First-principles data

| Crystal | Space group | Case | Functional | Remark | Result |
|---|---|---|---|---|---|
| SnNb2O6 | C2/c, No. 15 | - | r²SCAN | - | mean Sn on-site force constant 133 N/m; mean Nb on-site force constant 479 N/m; mean O on-site force constant 203 N/m |
| barium chlorapatite (Ba5(PO4)3Cl) | - | - | r²SCAN | - | mean Ba Bader volume 24.0 Å^3; mean P Bader volume 2.9 Å^3; mean O Bader volume 16.3 Å^3; mean Cl Bader volume 28.3 Å^3 |
| Ba2MgReN4 | P21/m | at 600 K | r²SCAN | - | median mean free path (MFP) of heat-conducting phonons 25 nm; median group speed of heat-conducting phonon modes 2.4 km s⁻¹; median lifetime of heat-carrying phonons 8.2 ps |
| SrPdP | I41md, No. 109 | -0.5% uniaxial strain along [100] | GGA-PBEsol | without LO-TO splitting | top zone-centre optical mode 314 cm^-1 |
| 2D heterostructure In2Se3-oct/SbI3 | - | - | r²SCAN+rVV10 with HSE06 band edges | this method failed a lab check: barrier for holes | valence band discontinuity ΔE_v (positive if higher in the bottom layer) 0.390 eV |
| AgAl3As2Te2 | P-4m2, No. 115 | oxygen atom occupying an arsenic lattice site | r²SCAN+rVV10 with HSE06 band edges | - | (+1/-1) transition level above the valence band 0.49 eV; (+1/-1) transition level below the conduction band 1.04 eV |
| Sr4SSe3 | Pmmm, No. 47 | - | WC | doubtful | average electron effective mass 0.37 mₑ |
| C14 Laves phase GdOs2 | - | - | r²SCAN | - | ρλ along the worst axis 14.0 ×10⁻¹⁶ Ω m²; spin polarization of the current 0.0 % |